a photovoltaic cell's simulation (drift-diffusion, with HSE06's gap and AMSET on r2SCAN's bands) gives TiGeO3 [R-3, no. 148] a photovoltaic efficiency η under lamplight of 3.46 %, a PV cell fill factor in lamplight of 77 %, a short-circuit photocurrent normalised to incident optical power from the lamp of 56 mA/W and an open-circuit voltage (V_OC) under the lamp of 0.80 V.